Computed values

When Sr3CuGe3 (space group C2/m) is calculated with DFT-r2SCAN, the Cu 3d orbital occupancy per atom is 9.8, the occupied Cu 3d band centre relative to E_F is -2.85 eV, the Ge 4s orbital occupancy per atom is 1.6, the occupied Ge 4s band centre relative to E_F is -8.15 eV, the Ge 4p orbital occupancy per atom is 3.6 and the occupied Ge 4p band centre relative to E_F is -1.94 eV.